[r²SCAN] CaGa2AsPO7 [R3]: volume of the conventional unit cell (hexagonal axes) = 540.8 Å³, number of atoms in the cell = 36
[MACE-MPA-0 (machine-learned potential)] MnCoFePt5Pd2Ni2 [#6]: volume of the conventional unit cell (Z = 1) = 170.1 Å³
[r²SCAN] Al4BP5 [#8]: unit cell volume (20 atoms) = 371.1 Å³
[r2SCAN+rVV10] C4H6AgN3O5 [Pnma]: cell volume = 725.0 Å³, number of formula units Z = 4
[HISS] Fe5Hg [#65] (remark: doubtful): cell volume = 179.8 Å³, number of formula units Z = 2
[r²SCAN] MgFe2Ir4Al [P4mm]: cell volume V = 109.7 Å³, number of atoms in the cell = 8
[r²SCAN] SrGeO3 (strontium germanate) [#221]: cell volume (Z = 1) = 55.00 Å³, volume per atom = 11.00 Å³
[HSE] CaMg2As2 [#164]: unit cell volume = 116.7 Å³, number of formula units Z = 1, volume per atom = 23.34 Å³
[r²SCAN] Si7Ge [R3]: volume of the unit cell (hexagonal axes) = 442.7 Å³, number of atoms in the cell = 24
[r²SCAN] MnH6C2P2O6 [P-1]: cell volume (Z = 2) = 325.7 Å³
[r²SCAN] URu2Si2 [#139]: volume of the unit cell (Z = 2) = 165.7 Å³
[r2SCAN+rVV10] Ra2SrBr6 [#71]: unit-cell volume = 680.8 Å³, number of formula units Z = 2
[GGA-PBEsol] LiAg4Zn4 [#139]: unit-cell volume (18 atoms) = 269.1 Å³
[GGA-PBEsol] Zr2FePt3 [#166]: unit cell volume (hexagonal axes) = 294.5 Å³, number of atoms in the cell = 18
[r²SCAN] LuYAl2O6 [Pmn21]: unit cell volume (20 atoms) = 201.0 Å³
[r2SCAN+rVV10] AgBi2Te4 [#2]: unit cell volume = 1780 Å³, number of atoms in the cell = 56, volume per atom = 31.79 Å³